First-principles data

When Rb6Si10O23 (Amm2) is calculated with r2SCAN, the K/G is 1.31, the longitudinal elastic wave velocity (vl) is 5.08 km/s, the transverse speed of sound is 3.12 km/s, the Debye-averaged speed of sound is 3.45 km/s, the Debye characteristic temperature is 409 K and the minimum lattice contribution to the thermal conductivity is 1.0 W/(m·K).

We ran r²SCAN+rVV10 on orthorhombic BaCa2MgSe4 (Cmcm) and found that its K/G is 2.12, its longitudinal elastic wave velocity (vl) is 4.26 km/s, its transverse speed of sound is 2.29 km/s, its Debye-averaged speed of sound is 2.56 km/s, its Debye characteristic temperature is 251 K and its minimum lattice contribution to the thermal conductivity is 0.54 W/(m·K).

We ran r2SCAN on tetragonal LaZn2Al6 (P4/mmm) (remark: metallic, and in good metals electrons carry most of the heat) and found that its K/G is 4.56, its longitudinal elastic wave velocity (vl) is 4.93 km/s, its transverse speed of sound is 2.03 km/s, its Debye-averaged speed of sound is 2.30 km/s, its Debye characteristic temperature is 260 K and its minimum lattice contribution to the thermal conductivity is 0.72 W/(m·K).

When Ho3SbO3 (C2/m) is calculated with r2SCAN, the K/G is 2.21, the longitudinal elastic wave velocity (vl) is 4.55 km/s, the transverse speed of sound is 2.42 km/s, the Debye-averaged speed of sound is 2.70 km/s, the Debye characteristic temperature is 306 K and the minimum lattice contribution to the thermal conductivity is 0.76 W/(m·K).